[r2SCAN+rVV10] InS3Sc (I41/amd, #141): minimum optical vibrational frequency = 41 cm^-1, ω_max(Γ) with LO–TO splitting = 392 cm^-1